Simulation summary

ZnTi2N (Cmcm, orthorhombic)
functional: r2SCAN meta-GGA
rms electron velocity at the Fermi level: 2.87 10⁵ m/s
unscreened plasma frequency along a: 3.71 eV
plasma frequency along the b axis: 2.42 eV
plasma frequency ωp along c: 2.61 eV